formula	space group	case	theory	remark	result
orthorhombic Ni4MnCr	Amm2	-	BEEF-vdW	doubtful	density of electronic states g(E) within roughly 0.4 eV on either side of the Fermi level 1.333 states/eV per atom; electron spin polarization in an energy window around E_F -2.91 %; largest local spin magnetic moment μ_spin 2.165 Bohr magnetons
orthorhombic Al3Ir2Ca	Cmcm	-	DFT (r2SCAN)	-	ρλ product along the least favorable axis 22.1 ×10⁻¹⁶ Ω m²
monoclinic Ga2Zn5Cu12	C2/m	-	DFT (r2SCAN)	-	copper 3d occupation number per atom 9.8; normalized first moment of the occupied Cu 3d projected density of states about E_F -3.31 eV; zinc 3d occupation number per atom 10; normalized first moment of the occupied Zn 3d projected density of states about E_F -7.71 eV; gallium 4s occupation number per atom 1.4; normalized first moment of the occupied Ga 4s projected density of states about E_F -6.89 eV
orthorhombic AgK2P	Cmcm	at 300 kelvin	r2SCAN+rVV10	-	50% quantile of the κ_L-weighted phonon frequency distribution 46 cm-1; 90% quantile of the κ_L-weighted phonon frequency distribution 111 cm-1
monoclinic K3BAs2	C2/c	Be at the B position	r2SCAN+rVV10 with HSE06 band edges	further charges may be stable	luminescence band width at 300 K for capture of an electron by the defect with charge 0 0.29 eV
trigonal MoReVO8	P3m1	-	r2SCAN+rVV10	-	density of electronic states g(E) within roughly 0.4 eV on either side of the Fermi level 0.222 states/eV per atom; electron spin polarization in an energy window around E_F 97.90 %; largest local spin magnetic moment μ_spin 1.610 Bohr magnetons; formation energy referenced to the P-3m1 phases of VMo2O8 and VRe2O8 -8.861 meV per atom
YIr2Al9	I41/amd	-	DFT (r2SCAN)	-	volume-normalised absorption cross-section of a small spherical particle in water over 400–700 nm 12 μm²/μm³; volume-normalised absorption cross-section of a small spherical particle in water over 700–1350 nm 4.5 μm²/μm³
amorphous Al2O3	-	P on O's site	hybrid DFT (HSE06)	this method missed its lab check; a learned potential made the glass; often inside a band	standard deviation of the site distribution of vertical levels for the +1 to 0 transition, referenced to the valence band top 0.28 eV
triclinic C8H8N2S	P-1	-	r2SCAN+rVV10	-	average QTAIM atomic volume of C 9.6 Å³; average QTAIM atomic volume of H 6.3 Å³; average QTAIM atomic volume of N 15.8 Å³; average QTAIM atomic volume of S 25.7 Å³
rhombohedral VTlBa2O6	R-3	-	hybrid DFT (HSE06)	doubtful: the cell is unstable against strain in DFT	Voigt–Reuss–Hill shear modulus 69.82 GPa; Young's modulus (Voigt–Reuss–Hill average) 181.2 GPa; c11 243.3 GPa; c12 102.9 GPa; c13 101.1 GPa; c33 245.0 GPa
LaCo2Ga2	I4/mmm	-	r2SCAN with spin–orbit coupling	-	MAE per unit volume 0.53 MJ/m³; magnetic anisotropy energy (MAE) 0.15 meV per magnetic atom
cubic Bi3Ga4As	P-43m	-	r2SCAN+rVV10	-	wavelength of the reflectance dip 560 nm; reflectance at the dip 40 %
cubic In3CdLi4(100) surface	Im-3m	-	r2SCAN+rVV10	-	surface energy per unit area 0.82 J m-2
orthorhombic ZnHo2S4	Pnma	at 600 kelvin	DFT (r2SCAN)	-	frequency ω at which the normalized cumulative κ_L of 100 nm grains reaches 50% 39 cm-1; frequency ω at which the normalized cumulative κ_L of 100 nm grains reaches 90% 97 cm-1
hexagonal Ag2Sr	P6/mmm	-	DFT (r2SCAN)	-	unscreened Drude plasma frequency ħω_p 5.22 eV; smallest principal Drude plasma energy ħω_p 4.26 eV; lowest plasmon energy 4.17 eV; spectral width of the transmission window above the plasmon 0.00 eV; plasmonic quality factor −ε_1/ε_2 at 633 nm 0.65; solar absorptance of an opaque sample 35 %
Ta6VRu5	Cmmm	-	DFT (r2SCAN)	-	closest Ta–V contact distance 2.68 angstrom; closest Ta–Ru contact distance 2.71 angstrom
orthorhombic ordered Sr0.5Ca0.5Cu2	Immm	-	DFT (r2SCAN)	-	V_zz at the Sr nucleus -3.19 ×10²¹ V/m²; strontium electric field gradient (EFG) asymmetry parameter 0.16; size of the Sr NMR quadrupolar coupling C_Q 23.6 MHz; highest NQR transition frequency for Sr 3.92 MHz; V_zz at the Ca nucleus -1.22 ×10²¹ V/m²; calcium electric field gradient (EFG) asymmetry parameter 0.24
Hf-Ti-O glass (cation ratio Hf:Ti = 84:16)	-	-	r2SCAN+rVV10	a learned potential made the glass	κ_min (Cahill-Pohl, 300 K) 0.96 W m-1 K-1; κ_min (Cahill-Pohl, high-T limit) 1.1 W m-1 K-1; longitudinal acoustic velocity 4.98 km/s; transverse speed of sound 2.56 km/s
WS2 (0001) [P6_3/mmc] on top of VFeSb (110) [F-43m]	-	-	r2SCAN+rVV10	-	interface separation energy 0.717 J m-2; shortest nearest-neighbour distance across the interface 2.20 angstrom; interface dipole Δ 0.529 eV
monoclinic KRb5H6	C2/m	-	r2SCAN+rVV10	-	average QTAIM atomic volume of Rb 31.6 Å³; average QTAIM atomic volume of K 24.8 Å³; average QTAIM atomic volume of H 20.8 Å³
monoclinic HgAg2GeSeS3	Cm	Co at the Ag position	the study of a defect (r2SCAN, against HSE06's band edges)	-	ΔE_f of the defect at midgap under optimal growth conditions for its formation 0.14 eV
Ag3Ga2AlSe6	I-4	-	DFT (r2SCAN)	-	mean atomic volume 24.8 Å³/atom
orthorhombic In3CsF10	Pmma	-	DFT (r2SCAN)	-	V_zz at the Cs nucleus -7.12 ×10²¹ V/m²; cesium electric field gradient (EFG) asymmetry parameter 0.48; size of the Cs NMR quadrupolar coupling C_Q 0.590 MHz; highest NQR transition frequency for Cs 0.123 MHz
rhombohedral SnIr3La2	R-3m	-	DFT (r2SCAN)	-	volume-normalised absorption cross-section of a small spherical particle in water over 400–700 nm 15 μm²/μm³; volume-normalised absorption cross-section of a small spherical particle in water over 700–1350 nm 4.5 μm²/μm³
monoclinic Ga2In2AuAg3Te8	P2	-	r2SCAN's bands fitted to HSE06's (with spin-orbit coupling)	-	electronic band gap used (HSE06 hybrid functional, spin-orbit effects included) 0.67 eV
tetragonal AuNb	P4/mmm	-	BEEF-vdW	-	lowest zone-centre optic mode frequency (negative when imaginary) 124.6 cm-1
SrLa2S2F4	I4/mmm	+0.5% biaxial strain in the (001) plane	GW (G₀W₀@HSE06)	-	calculated energy band gap 3.67 eV
trigonal MgBa3Te2O9	P-3m1	-	DFT (r2SCAN)	-	ε_2 at 0.5 eV excluding the intraband (Drude) term 9.9; ε_2 at 0.75 eV excluding the intraband (Drude) term 7.9; ε_2 at 1 eV excluding the intraband (Drude) term 8.8; ε_2 at 1.25 eV excluding the intraband (Drude) term 9.6; ε_2 at 1.5 eV excluding the intraband (Drude) term 3.1; ε_2 at 2 eV excluding the intraband (Drude) term 1.0
monoclinic KVO2(SeO4)·H2O	P2_1/c	-	DFT (r2SCAN)	-	modulus of elasticity in shear 19.1 GPa; tensile modulus 49.2 GPa; Poisson's ratio ν 0.29; ρ_calc 3.16 g cm⁻³; K 37.4 GPa; universal anisotropic index 0.81
Cu2HfSe2S	C2/m	-	DFT (r2SCAN)	-	hole effective mass along the b axis 0.35 m0; m_h* (∥ c) 5.1 m0; m_h* (⊥ bc plane) 6.7 m0
amorphous Sb37Ge6Te57	-	-	r2SCAN+rVV10	a learned potential made the glass; this method failed its lab check; its conductivities tend to be low	Allen-Feldman thermal conductivity at 100 K 0.149 W m-1 K-1; Allen-Feldman thermal conductivity at 150 K 0.155 W m-1 K-1; Allen-Feldman thermal conductivity at 200 K 0.158 W m-1 K-1; Allen-Feldman thermal conductivity at 250 K 0.159 W m-1 K-1; Allen-Feldman thermal conductivity at 400 K 0.160 W m-1 K-1; Allen-Feldman thermal conductivity at 500 K 0.160 W m-1 K-1
monoclinic BiYNa2Te3Se	Pm	biaxially strained by +2% in the (010) plane	AK13	-	relative permittivity ε_r (electronic contribution, averaged over directions) 6.803; orientationally averaged refractive index in the long-wavelength limit 2.608